First-principles data

MACE-MPA-0 (machine-learned potential) run on Ta8Pd (I4/mmm) finished: unit-cell volume (18 atoms) = 324.2 Å³
r2SCAN run on Au5Sn (C2/m) finished: conventional cell volume (Z = 2) = 221.5 Å³, volume per atom = 18.46 Å³
HSE06 run on tetragonal Ga2ZnAuBa (I-4m2, no. 119) finished: cell volume V (10 atoms) = 228.8 Å³
PBE+D3(BJ) run on orthorhombic AlIn3P2Sb2 (Amm2, no. 38) finished: unit cell volume = 452.6 Å³, number of atoms in the cell = 16
r2SCAN run on tetragonal Cu3Au4 (I4/mmm, no. 139) finished: unit cell volume (Z = 2) = 209.5 Å³, volume per atom = 14.96 Å³
PBEsol run on orthorhombic Al3Cu2Ag (Fmm2, no. 42) finished: cell volume (Z = 4) = 352.1 Å³
SevenNet-0+D3(BJ) (machine-learned potential) run on rhombohedral AgRb2Cs3Sb2 (R-3m, no. 166) finished: conventional cell volume (hexagonal axes, Z = 3) = 1031 Å³
PBEsol run on tetragonal Co3Mn (I4/mmm, no. 139) (remark: doubtful) finished: unit cell volume (Z = 4) = 164.1 Å³, volume per atom = 10.25 Å³
r2SCAN+D4 run on cristobalite-type boron orthophosphate finished: volume of the conventional unit cell (12 atoms) = 124.2 Å³
PBEsol run on cubic V2BaKO6 (Fm-3m, no. 225) finished: unit cell volume = 452.2 Å³, number of atoms in the cell = 40
r2SCAN run on monoclinic CuRb3F6 (P2_1/c, no. 14) finished: unit-cell volume = 358.2 Å³, number of formula units Z = 2
GFN1-xTB (tight binding) run on rhombohedral Ga2PAs (R-3m, no. 166) finished: unit cell volume (hexagonal axes, 12 atoms) = 227.8 Å³
PBEsol run on monoclinic TaTiGeSi3 (C2, no. 5) finished: unit cell volume = 173.4 Å³, number of formula units Z = 2
PBEsol run on triclinic Co2Ta (P-1, no. 2) finished: unit-cell volume = 74.14 Å³, number of formula units Z = 2
PBE+U run on orthorhombic CoLuSi2O7 (Cmme, no. 67) finished: unit cell volume = 456.3 Å³, number of atoms in the cell = 44, volume per atom = 10.37 Å³
r2SCAN+rVV10 run on MoI2Cl (Amm2) finished: cell volume (16 atoms) = 521.4 Å³
r2SCAN run on Ba3MnN3 (P63/m) finished: volume of the conventional unit cell = 318.5 Å³, number of atoms in the cell = 14, volume per atom = 22.75 Å³
PBEsol run on Ag3VO4 (C2/c) finished: volume of the unit cell (32 atoms) = 448.6 Å³, volume per atom = 14.02 Å³
r2SCAN run on monoclinic Al2InNAs2 (Cm, no. 8) finished: unit-cell volume = 232.1 Å³, number of atoms in the cell = 12, volume per atom = 19.34 Å³
PBEsol run on trigonal Nb2SrS6 (P-31m, no. 162) finished: unit-cell volume = 214.5 Å³, number of formula units Z = 1
r2SCAN run on tetragonal ZrScSb (I4/mmm, no. 139) finished: volume of the unit cell (Z = 4) = 276.7 Å³, volume per atom = 23.06 Å³
r2SCAN run on tetragonal AuCu3Ba2Sb4 (P-4m2, no. 115) finished: unit cell volume (Z = 1) = 244.1 Å³, volume per atom = 24.41 Å³
r2SCAN run on tetragonal Sc2O6S (I-42m, no. 121) finished: volume of the conventional unit cell = 194.2 Å³, number of formula units Z = 2
r2SCAN+rVV10 run on rhombohedral ThPb2Si2O8 (R-3m, no. 166) finished: volume of the conventional unit cell (hexagonal axes, 39 atoms) = 513.6 Å³
PBE run on tetragonal PbCu2SiSe4 (I-4, no. 82) finished: volume of the conventional unit cell (16 atoms) = 406.1 Å³
optB86b-vdW run on AuSnAs (Cc) finished: unit cell volume = 296.6 Å³, number of atoms in the cell = 12
MACE-MPA-0 (machine-learned potential) run on orthorhombic AlMn2P2 (Cmmm, no. 65) (remark: doubtful: it relaxed to a cell whose proportions differ from the given one's by over 8%) finished: unit cell volume = 145.7 Å³, number of formula units Z = 2, volume per atom = 14.57 Å³
optB88-vdW run on La2Ir2Al3 (C2/m) finished: cell volume = 298.5 Å³, number of formula units Z = 2, volume per atom = 21.32 Å³
r2SCAN+rVV10 run on Ba2PdCu (R3m) finished: unit cell volume (hexagonal axes) = 434.3 Å³, number of formula units Z = 3
OFR2 run on rhombohedral Sc3C2 (R-3m, no. 166) finished: unit cell volume (hexagonal axes) = 247.6 Å³, number of atoms in the cell = 15, volume per atom = 16.50 Å³
r2SCAN run on rhombohedral NiMn3Ta2 (R-3m, no. 166) finished: unit cell volume (hexagonal axes) = 251.1 Å³, number of formula units Z = 3
r2SCAN run on orthorhombic AlZr2Sc (Cmcm, no. 63) finished: volume of the conventional unit cell (Z = 4) = 338.1 Å³